r2SCAN+U run on AgNi(SO4)2 (#12) finished: 4d orbital population per Ag atom (occupied states) = 9.4, VBM-referenced center of mass of the occupied Ag 4d partial DOS = -2.64 eV, 3d orbital population per Ni atom (occupied states) = 8.2, VBM-referenced center of mass of the occupied Ni 3d partial DOS = -2.85 eV, 3p orbital population per S atom (occupied states) = 1.2, VBM-referenced center of mass of the occupied S 3p partial DOS = -6.84 eV